First-principles data

Compound, Space group, Method, Calculated band-gap energy [eV]
W-Ru-Pt compound WRu2Pt, P4/mmm, r2SCAN, 0.00